DFT results

PBEsol run on W3CrB4 [Imm2] finished: cell volume V (Z = 2) = 156.5 Å³, volume per atom = 9.781 Å³